Simulation summary

At the PET-MAD-S 1.6 (machine-learned potential) level, Tl2SeI4 [I4/mmm, No. 139] shows a unit cell volume of 589.1 Å³ and a number of formula units Z of 2.

According to r2SCAN+D4, RhSbTe [P213] has a volume of the unit cell (Z = 4) of 265.0 Å³.